Calculated properties

C<sub>3</sub>O<sub>3</sub>N<sub>3</sub>Cl<sub>3</sub> in R-3c by r2SCAN+D4 => magnetic moment per formula unit 0.00 μB
Ba<sub>3</sub>AlS<sub>4</sub>Cl in Pnma by r2SCAN+rVV10 => magnetic moment per formula unit 0.00 μB
FeCoPt in P-6m2 by PBEsol (remark: another spin order may be lower) => magnetic moment per formula unit 4.82 μB
Sc<sub>2</sub>Se<sub>3</sub> in P-31m by r2SCAN => magnetic moment per formula unit 0.00 μB